Computed values

crystal & symmetry & case & method & remark & result \\
\hline
KAgScCl6 & C2 & - & r²SCAN+rVV10 shifted to the HSE06 gap & - & computed onset above band gap 0.15 eV; onset of direct absorption at 10 per μm 2.46 eV; direct absorption at 589 nm 0.57 per μm; efficiency of an ideal solar cell 0.5 μm thick by direct absorption 16.4 % \\
La4BBrCl4 & C2/m & - & r²SCAN+rVV10 & - & states at the Fermi level per eV per atom of its element (La 5d) 0.97; states at the Fermi level per eV per atom of its element (La 4f) 0.074; states at the Fermi level per eV per atom of its element (B 2p) 0.098; states at the Fermi level per eV per atom of its element (Br 4p) 0.071; states at the Fermi level per eV per atom of its element (Cl 3p) 0.031 \\
NaMoRe2O6 & P-1 & - & r²SCAN & - & energy of formation -1.79 eV/atom \\
Ti2NbRu3 & P4/mmm & - & r²SCAN & - & resistivity times mean free path along worst axis 29.4 ×10⁻¹⁶ Ω m² \\
MnCuAl2 & P4/mmm & - & r²SCAN & - & interband ε2 (0.5 eV) 49; interband ε2 (0.75 eV) 44; interband ε2 (1 eV) 43; interband ε2 (1.25 eV) 34; interband ε2 (1.5 eV) 29; interband ε2 (2 eV) 26 \\
LaMg2Ni9 & R-3m & - & r²SCAN & - & mean Bader charge (La) 1.39 e; mean Bader charge (Mg) 1.59 e; mean Bader charge (Ni) -0.51 e \\
Sr3Hf2VO9 & C2/m & - & r²SCAN+U & - & Curie Weiss temperature -25 K \\
AlAs1−xPx (x = 0.125)–gallium arsenide heterointerface (substrate: Al0.375Ga0.625As(001)) & - & - & HSE06 + SOC & - & electron barrier from the first layer into the second -0.037 eV; hole barrier from the first layer into the second -0.636 eV; computed first layer's gap 1.966 eV; computed second layer's gap 1.293 eV \\
indium (001) [I4/mmm]/bismuth iridate (100) [Fd-3m] interface & - & - & r²SCAN+rVV10 & - & work of separation 2.01 J/m²; shortest distance across 2.13 Å; contact potential -0.420 eV \\
MnNi2PdN & P4/mmm & - & r²SCAN & - & colour CIELAB (L*) 75; colour CIELAB (a*) 2; colour CIELAB (b*) 4; colour CIELAB (C*) 5 \\
Ba8ZrTi7O24 & I4mm & neutral Ba-site vacancy, site 8c at 0.25 0.25 0.25, Ba-rich & r²SCAN & - & defect formation energy 9.14 eV \\
BaAgBi & P-6m2 & - & r²SCAN+rVV10 & - & states at the Fermi level 0.025 per eV per atom \\
Ca2Pt3AlSi4 & P-4m2 & - & r²SCAN & - & mean Bader basin volume (Ca) 12.9 Å³; mean Bader basin volume (Pt) 26.2 Å³; mean Bader basin volume (Al) 7.6 Å³; mean Bader basin volume (Si) 15.7 Å³ \\
NbIr3 on AlN(0001) & - & - & r²SCAN & - & interface energy 2.54 J/m² \\
Co3PtPd & R3m & (11-20) surface, 5.3 Å film & PBEsol+DMFT & - & largest lasting moment of a d shell in the paramagnet 1.739 μB; largest instantaneous moment of a d shell 1.948 μB; mass enhancement of the quasiparticles 4.086 \\
(111)-oriented CaRuO4 surface & Pbcn & - & r²SCAN & - & surface ionization energy 5.88 eV \\
ErMoO4F & P2_1/c & Mg dopant on an Er site, in the growth that favours it most & r²SCAN with HSE06 band edges & further charges may be stable & formation energy with Fermi level in mid gap 1.40 eV \\
Ti4Ta2Si3C3 & C2/c & - & r²SCAN & - & colour CIELAB (L*) 74; colour CIELAB (a*) 1; colour CIELAB (b*) 1; colour CIELAB (C*) 1 \\
GdY3Fe4O12 & Pm & - & r²SCAN & - & Curie Weiss temperature -531 K; magnon bandwidth 97 meV \\
Zr3GeC & Cmcm & - & r²SCAN & - & electrons per atom (filled shells, Zr 4d) 3.0; band centre from the Fermi level (filled shells, Zr 4d) -2.05 eV; electrons per atom (filled shells, Ge 4s) 1.4; band centre from the Fermi level (filled shells, Ge 4s) -8.75 eV; electrons per atom (filled shells, Ge 4p) 3.1; band centre from the Fermi level (filled shells, Ge 4p) -2.58 eV \\
SiC & P63mc & interstitial H, in the growth that favours it most & r²SCAN with HSE06 band edges & - & formation energy with Fermi level in mid gap 2.75 eV \\
CaLa2AlN & P4/mmm & - & r²SCAN+rVV10 & - & interband ε2 (3 eV) 8.9; interband ε2 (5 eV) 8.0 \\
La2Ru2GaSn & Cm & - & r²SCAN & metallic, and in good metals electrons carry most of the heat & bulk over shear modulus 2.05; longitudinal sound speed 3.86 km/s; transverse sound speed 2.10 km/s; mean sound speed 2.34 km/s; Debye temperature 245 K; minimum lattice thermal conductivity 0.56 W/(m K) \\
CaAs2 & Pnma & (010) surface, 3.8 Å film & r²SCAN & - & surface ionization energy 4.70 eV \\
Sr2UCu2S5 & C2/m & - & optPBE-vdW & - & net moment 0.20 μB/atom \\
2H-copper aluminum oxide & P6_3/mmc & - & r²SCAN & - & bulk over shear modulus 2.13; longitudinal sound speed 7.72 km/s; transverse sound speed 4.15 km/s; mean sound speed 4.63 km/s; Debye temperature 642 K; minimum lattice thermal conductivity 1.9 W/(m K) \\
K4ZnAs2 & R-3m & O dopant on an As site, in the growth that favours it most & r²SCAN+rVV10 with HSE06 band edges & further charges may be stable & formation energy with Fermi level in mid gap 0.47 eV \\
SrCaIr2Fe2Si4 & C222 & - & PET-OMat-S (machine-learned potential) & - & lowest optical phonon at the zone centre (negative if imaginary) 106.5 cm⁻¹ \\
YInGaAlSb4 & Pm & - & r²SCAN+D3(BJ) & doubtful & mean electronic relative permittivity 12.00; long-wavelength refractive index (mean over directions) 3.463 \\
Rb2AuBr2Cl2 & P-1 & - & r²SCAN+rVV10 shifted to the HSE06 gap & - & refractive index at 589 nm (at 43° from b) 1.39; refractive index at 589 nm (at 39° from c) 1.67; refractive index at 589 nm (at 41° from a) 1.78 \\
Ni9Pt4SiTe25 & P3 & - & r²SCAN & - & shear modulus 22 GPa; Young's modulus 56 GPa \\
Ba4LaS5 & I4/m & - & r²SCAN+rVV10 & - & mean Bader basin volume (Ba) 27.5 Å³; mean Bader basin volume (La) 23.4 Å³; mean Bader basin volume (S) 34.7 Å³ \\